r2SCAN predicts that Ca1 Pd2 Sn1 (No. 59) has an elastic stiffness constant C11 of 158 GPa, an elastic stiffness constant C12 of 40.3 GPa, an elastic stiffness constant C13 of 25.9 GPa, an elastic stiffness constant C22 of 68.3 GPa, an elastic stiffness constant C23 of 27.2 GPa and an elastic stiffness constant C33 of 66.1 GPa.
r2SCAN+U predicts that the (001) surface of TiV2O4 (Imma) has an E_surf of 1.58 J m-2.
r2SCAN gives the point defect V(Ba)^× in Ag2 Ba2 Ca1 (No. 127) (μ_Ba at the Ba-rich limit) a formation energy without structural relaxation of 1.92 eV.
HSE06 gives the point defect N(O) in Cd1 Hg1 O2 (No. 166) a transition level ε(+1/0) measured from the VBM of 0.59 eV, a transition level ε(+1/0) measured down from the CBM of 1.32 eV, a transition level ε(0/−1) measured from the VBM of 1.61 eV and a transition level ε(0/−1) measured down from the CBM of 0.30 eV.